DFT results

derived from G0W0 with the Wannier-Mott model (from r2SCAN) predicts that tetragonal lithium zinc indium selenide (LiZn₂InSe₄) (I4̄, No. 82) has a calculated absolute difference between the optical band gap and 2.5 eV of 0.14 eV.